Computed values

| Compound | Space group | Functional | Result |
|---|---|---|---|
| LiInS2 | Pna21 | the study of doping limits (r2SCAN+rVV10, against HSE06's band edges) | n-type doping limit below the conduction-band bottom 0.01 eV; p-type doping limit above the valence-band top 0.85 eV |
| Y2ZnSe4 | Fd-3m | the study of doping limits (r2SCAN+rVV10, against HSE06's band edges) | n-type doping limit below the conduction-band bottom -1.00 eV; p-type doping limit above the valence-band top 0.26 eV; lower doping limit -1.00 eV |